First-principles data

## CuAuTeSe3 (space group P21/m)
HSE06 + spin-orbit coupling results
intrinsic carrier conc. (T = 300 K): 8.1e+15 per cm³
intrinsic carrier conc. (T = 600 K): 8.6e+17 per cm³
intrinsic carrier conc. (T = 900 K): 5.8e+18 per cm³

## Y2CuZn (space group P4/mmm)
DFT-r2SCAN results
density of states at the Fermi level: 0.62 per eV per atom